DFT results

compound & space group & system & theory & remark & result \\
\hline
film of orthorhombic Ag$_{3}$Sn(100) on cubic BAs(111)A, lattice match 2 & - & - & r2SCAN+rVV10 & - & shortest distance across 2.31 Å; interface dipole -0.596 eV \\
SrGe$_{2}$O$_{5}$ & #64 & - & r²SCAN & - & electron Frohlich coupling 1.99; electron polaron binding 112 meV; electron polaron mass 0.46 m_e; hole Frohlich coupling 6.50; mean longitudinal polar phonon 55 meV \\
Pt$_{3}$Ti & #139 & lattice parameters set to TiAl$_{3}$ values & HSE12s & - & density of states within about 0.2 eV of the Fermi level 0.380 states/eV per atom; mean Fermi velocity 5.698 10⁵ m/s \\
BiInRh$_{2}$Nb$_{2}$ & #122 & - & r²SCAN & - & distance to the next valence band 0.00 eV \\
VY$_{2}$O$_{5}$ & #15 & - & r2SCAN+U & - & bulk modulus 96 GPa \\
interface between crystalline Hf$_{3}$ZrC$_{4}$ and a-ZrO$_{2}$, with 4.5 interfacial O atoms per nm² & - & - & r²SCAN & a learned potential made the glass; this method failed its lab check & effective work function 3.491 eV \\
VBa$_{2}$Se$_{4}$ & #11 & - & r2SCAN+rVV10 & - & rms displacement at 298 K (Se, a) 0.130 Å; rms displacement at 298 K (Se, b) 0.128 Å; rms displacement at 298 K (Se, c) 0.119 Å \\
InSc$_{3}$C$_{2}$ & #194 & - & r²SCAN & - & plasma frequency 3.71 eV; rms Fermi velocity 6.48 ×10⁵ m/s; resistivity times mean free path 31.1 ×10⁻¹⁶ Ω m²; lowest plasma frequency 0.64 eV; highest plasma frequency 4.52 eV; resistivity times mean free path along best axis 21.5 ×10⁻¹⁶ Ω m² \\
monoclinic CrAgKCl6 & #5 & - & HSE06 & - & theoretical band gap 1.52 eV \\
Pt$_{3}$PdSi$_{4}$ & #6 & - & r²SCAN & - & mean Bader charge (Pd) -0.55 e; mean Bader charge (Pt) -1.18 e; mean Bader charge (Si) 1.02 e \\
film of α-V$_{3}$S(101) on wolframite InNbO$_{4}$(010) & - & - & r2SCAN+rVV10 & this method failed a lab check: work of separation & work of separation 2.44 J/m² \\
CrInLa$_{3}$S$_{7}$ & #1 & - & r²SCAN & - & net moment 0.00 μB/atom \\
cesium tellurite (Cs$_{2}$TeO$_{3}$) & #150 & - & r²SCAN & - & volume 26.6 Å³/atom \\
MnZr$_{5}$ & #65 & - & r²SCAN & - & permittivity at 633 nm (ε1) 2.2; permittivity at 633 nm (ε2) 27 \\
Al$_{2}$BeSiN$_{4}$ & #82 & - & r²SCAN & - & density 3.26 g/cm³; energy above competing phases 39 meV/atom; cohesive energy 5.83 eV/atom \\
Ti$_{7}$Ag & #225 & - & r²SCAN & - & density of states within about 0.2 eV of the Fermi level 1.790 states/eV per atom \\